DFT results

Compound, Symmetry, Case, experimental value, Theory, Bulk elastic modulus [GPa]
SrCa(SO₄)₂, P3̄m1, -, -, r²SCAN, 64
scheelite-type NaTcO₄, -, -, -, r²SCAN, 32
V₆InAl, Pm3̄, -, -, r²SCAN, 117
Ca3As2, R-3c, -, -, r²SCAN+rVV10, 41
GaSb, -, lattice parameters and atomic positions from r2SCAN+rVV10, bulk modulus 56 GPa (zincblende), RPA, 58
MnCo₃Ga₂, P3̄m1, -, -, r²SCAN, 175
CsI2Br, Pnma, -, -, r²SCAN+rVV10, 12
Sn₄PN₇, R3, -, -, PET-OMAD-S (machine-learned potential), 129
Sc₄ZrCo₅, P4/mmm, -, -, r²SCAN, 107
Li₂PtF₆, P4₂/mnm, -, -, r²SCAN, 57
Cu₁₀Hg₃Zn₂Sn₅S₂₀, C2, -, -, r²SCAN, 74
YRh2In, Fm-3m, -, -, r²SCAN, 142